We ran GGA-PBEsol on Pd substituting for Ni in L12 PtNi3 in Pm-3m (1 in 24) and found that its electronic density of states near the Fermi level (within about 0.4 eV) is 1.516 states/eV per atom, its spin polarisation in the vicinity of the Fermi level is -48.54 %, its total magnetization of the cell is 18.03 μB and its maximum site-projected spin moment is 0.718 μB.
We ran GGA-PBEsol on Sr2La2CuAgO8 in Amm2, no. 38 and found that its electronic density of states near the Fermi level (within about 0.4 eV) is 0.231 states/eV per atom.
We ran GFN1-xTB (tight binding) on a neutral C vacancy (next to 3 Ge and 1 Si) in GeSi7C2 in R3m (30-atom cell) and found that its electronic density of states near the Fermi level (within about 0.4 eV) is 0.189 states/eV per atom.
We ran r²SCAN on a neutral hafnium-on-iridium antisite (Hf_Ir) in Hf2IrAl3 in R-3m, no. 166 (24-atom cell) and found that its electronic density of states near the Fermi level (within about 0.4 eV) is 0.672 states/eV per atom.
We ran OFR2 on Au2In2SnSb in P-4m2 and found that its electronic density of states near the Fermi level (within about 0.4 eV) is 0.408 states/eV per atom.
When a neutral Al vacancy in Zn7Al in Fm-3m (32-atom cell) is calculated with LDA (remark: doubtful), the electronic density of states near the Fermi level (within about 0.4 eV) is 0.334 states/eV per atom.
When Te substituting for Sn in alpha-SnO in P4/nmm (1 in 16) is calculated with r2SCAN+rVV10, the electronic density of states near the Fermi level (within about 0.4 eV) is 0.058 states/eV per atom.
When Mg6Pt8ZnCd in Cmmm is calculated with GGA-PBEsol, the electronic density of states near the Fermi level (within about 0.4 eV) is 0.234 states/eV per atom.
We ran GGA-PBEsol on Mo4Co2NiPt in Pmm2, no. 25 and found that its electronic density of states near the Fermi level (within about 0.4 eV) is 0.817 states/eV per atom, its G_H is 126.3 GPa, its Hill-averaged Young's modulus is 330.1 GPa, its ν_VRH is 0.306, its longitudinal wave velocity of the polycrystalline aggregate is 6.173 km s⁻¹ and its polycrystalline shear wave velocity is 3.261 km s⁻¹.
When a neutral palladium vacancy defect (Vac_Pd) (site 4 of 5) in Pd14InSb in P4/mmm, no. 123 (32-atom cell) is calculated with GGA-PBEsol, the electronic density of states near the Fermi level (within about 0.4 eV) is 1.131 states/eV per atom.
We ran HSE on a neutral H interstitial in CaSc2Pd2 in P4/mbm (30-atom cell) and found that its electronic density of states near the Fermi level (within about 0.4 eV) is 0.583 states/eV per atom.
We ran r2SCAN+rVV10 on Ba3Fe2PbO9 in P-3m1 (remark: not the ground state) and found that its electronic density of states near the Fermi level (within about 0.4 eV) is 0.106 states/eV per atom, its spin polarisation in the vicinity of the Fermi level is 78.55 % and its maximum site-projected spin moment is 3.363 μB.
When VAu6Cu in P4/mmm is calculated with rMS-RPBEl, the electronic density of states near the Fermi level (within about 0.4 eV) is 0.639 states/eV per atom and the maximum site-projected spin moment is 2.466 μB.
When Ca4YScSe6 in C2/m, no. 12 is calculated with r²SCAN, the electronic density of states near the Fermi level (within about 0.4 eV) is 0.379 states/eV per atom.
When Nb5VC6 in P-3m1, no. 164 is calculated with GGA-PBEsol, the electronic density of states near the Fermi level (within about 0.4 eV) is 0.399 states/eV per atom, the G_H is 212.3 GPa, the Hill-averaged Young's modulus is 521.2 GPa, the single-crystal elastic constant C11 is 587.5 GPa, the single-crystal elastic constant C12 is 168.5 GPa and the single-crystal elastic constant C13 is 203.2 GPa.
We ran HSE on a neutral ruthenium-on-manganese antisite (Ru_Mn) (site 2 of 4) in NbMn8Ru3 in P3m1, no. 156 (36-atom cell) and found that its electronic density of states near the Fermi level (within about 0.4 eV) is 0.732 states/eV per atom.